{"compound": "cubic NaCl(100) grown on cubic PtP₂(110), lattice match 2", "method": "r2SCAN+rVV10", "work of separation [J m-2]": 0.343, "shortest interatomic distance across the interface [angstrom]": 2.63, "dipole-induced potential shift at the interface [eV]": -0.852}
{"compound": "P63/mmc InGaO3(0001) on P-3m1 Nd2O3(01-11), fit 2", "method": "r2SCAN+rVV10", "work of separation [J m-2]": 1.28, "shortest interatomic distance across the interface [angstrom]": 1.82, "dipole-induced potential shift at the interface [eV]": -0.121}